MoRu5Si4 (space group P4/mmm) was studied in r²SCAN+SOC (remark: doubtful), where its density of states within about 0.2 eV of the Fermi level equals 0.231 states/eV per atom. HfZrCS (space group P63mc) was studied in DFT-PBEsol, where its density of states within about 0.2 eV of the Fermi level equals 0.193 states/eV per atom, its shear modulus (Hill average) equals 130.1 GPa, its Young's modulus (Hill average) equals 316.4 GPa, its elastic constant C11 equals 330.5 GPa, its elastic constant C12 equals 98.71 GPa and its elastic constant C13 equals 117.3 GPa. Within DFT-PBEsol, ZrGe (space group No. 63) (+3% biaxial strain in the (001) plane) is found to have a density of states within about 0.2 eV of the Fermi level of 0.345 states/eV per atom, a mean Fermi velocity of 4.258 10⁵ m/s, an energy relative to the unstrained cell of 22.87 meV/atom and a mean in-plane stress, positive in tension of 6.365 GPa. Within DFT (LDA), Co2Si (space group Fm-3m) is found to have a density of states within about 0.2 eV of the Fermi level of 1.474 states/eV per atom, a mean Fermi velocity of 2.963 10⁵ m/s, a spin polarisation near the Fermi level of -22.70 % and a largest spin moment on one atom of 0.180 μB. Within DFT-HSE06, WKCsBr6 (space group No. 216) (remark: doubtful: a missing or small moment may come from starting with too little spin, or none) is found to have a density of states within about 0.2 eV of the Fermi level of 1.057 states/eV per atom. ZrS (space group P4/nmm) (-1% uniaxial strain along [100]) was studied in LAK, where its density of states within about 0.2 eV of the Fermi level equals 0.633 states/eV per atom and its mean Fermi velocity equals 4.672 10⁵ m/s. Within GAM, NiCo4Fe4Mn (space group No. 99) (-1.5% uniaxial strain along [110]) is found to have a density of states within about 0.2 eV of the Fermi level of 0.988 states/eV per atom, a spin polarisation near the Fermi level of -61.22 % and a largest spin moment on one atom of 3.024 μB. Within revTPSS, PdRhO2 (space group No. 166) (-1% uniaxial strain along [11-20]) is found to have a density of states within about 0.2 eV of the Fermi level of 0.150 states/eV per atom and a mean Fermi velocity of 5.826 10⁵ m/s. The (11-20) surface of Zr2Ni3CuGa2 (space group P3m1) (4.1 Å film) was studied in r²SCAN+rVV10, where its density of states within about 0.2 eV of the Fermi level equals 0.780 states/eV per atom. Within r²SCAN+rVV10, InSr3 (space group No. 123) is found to have a density of states within about 0.2 eV of the Fermi level of 0.873 states/eV per atom and a mean Fermi velocity of 4.082 10⁵ m/s. CoRu6Mo (space group No. 35) (+1.6% uniaxial strain along [010]) was studied in MS-B86bl, where its density of states within about 0.2 eV of the Fermi level equals 0.978 states/eV per atom. Within HISS, ordered Ga0.4Al0.6 (space group No. 166) is found to have a density of states within about 0.2 eV of the Fermi level of 0.340 states/eV per atom. PtRh3Y4 (space group No. 123) was studied in DFT-r2SCAN, where its density of states within about 0.2 eV of the Fermi level equals 0.495 states/eV per atom. Within PBEsol+SOC, Ni3N (space group P-6m2) is found to have a density of states within about 0.2 eV of the Fermi level of 0.906 states/eV per atom, a largest spin moment on one atom of 0.520 μB and a largest orbital moment on one atom, in size of 0.061 μB. ZnCs2F5 (space group No. 123) (-1% biaxial strain in the (001) plane) was studied in DFT (LDA) (remark: doubtful: the average over energy may be far from the value at the Fermi level itself, and can even change the other way), where its density of states within about 0.2 eV of the Fermi level equals 0.876 states/eV per atom. Within HISS, In4BSb5 (space group No. 160) is found to have a density of states within about 0.2 eV of the Fermi level of 0.035 states/eV per atom. PtMn5 (space group No. 65) was studied in TM, where its density of states within about 0.2 eV of the Fermi level equals 1.243 states/eV per atom, its spin polarisation near the Fermi level equals 12.91 % and its largest spin moment on one atom equals 1.596 μB. Within SCAN+rVV10, Ag2Te2Se (space group C2/m) is found to have a density of states within about 0.2 eV of the Fermi level of 0.521 states/eV per atom. Zn2Cu2Au2Pd (space group No. 12) was studied in DFT-r2SCAN, where its density of states within about 0.2 eV of the Fermi level equals 0.280 states/eV per atom. Within WC, La3Mg4Y (space group P4/mmm) (on the lattice of Sr3Mg4Y) is found to have a density of states within about 0.2 eV of the Fermi level of 1.225 states/eV per atom. Within DFT-r2SCAN, CrVB2 (space group No. 38) (at 5 GPa) is found to have a density of states within about 0.2 eV of the Fermi level of 0.510 states/eV per atom and a mean Fermi velocity of 3.728 10⁵ m/s. ZrGe2 (space group No. 180) was studied in r²SCAN+SOC, where its density of states within about 0.2 eV of the Fermi level equals 0.389 states/eV per atom. Within LDA (VWN), Ir2Nb (space group No. 63) is found to have a density of states within about 0.2 eV of the Fermi level of 0.873 states/eV per atom. The (001) surface of YbPdZn (space group Pnma) (11.7 Å film) was studied in DFT-PBEsol (remark: doubtful: the average over energy may be far from the value at the Fermi level itself, and can even change the other way), where its density of states within about 0.2 eV of the Fermi level equals 2.344 states/eV per atom. Within DFT (LDA), ordered Hf0.5Zr0.5N (space group No. 187) is found to have a density of states within about 0.2 eV of the Fermi level of 0.268 states/eV per atom. FePdS2 (space group P-6m2) (at 8 GPa) was studied in DFT-r2SCAN, where its density of states within about 0.2 eV of the Fermi level equals 0.524 states/eV per atom. AgKCl3 (space group No. 167) (+1.6% biaxial strain in the (0001) plane) was studied in OFR2, where its density of states within about 0.2 eV of the Fermi level equals 0.284 states/eV per atom. Cu2Ni2Co (space group No. 44) (on the lattice of RuNi2Cu2) was studied in DFT-PBEsol, where its density of states within about 0.2 eV of the Fermi level equals 0.981 states/eV per atom, its spin polarisation near the Fermi level equals -60.62 % and its largest spin moment on one atom equals 1.727 μB. Bi3Sb2Se2 (space group No. 12) was studied in DFT-r2SCAN, where its density of states within about 0.2 eV of the Fermi level equals 0.273 states/eV per atom. Within r²SCAN+rVV10, Sb3AlN3P (space group P3m1) (on the lattice of In3AlN3P) is found to have a density of states within about 0.2 eV of the Fermi level of 0.315 states/eV per atom. Within DFT-HSE06, GaPdYLa (space group No. 38) is found to have a density of states within about 0.2 eV of the Fermi level of 0.604 states/eV per atom and a mean Fermi velocity of 3.477 10⁵ m/s. Within r²SCAN+D3(BJ)-ATM, the (11-20) face of karelianite (V2O3) (9.5 Å film) is found to have a density of states within about 0.2 eV of the Fermi level of 0.354 states/eV per atom, a spin polarisation near the Fermi level of 100 % and a largest spin moment on one atom of 1.839 μB.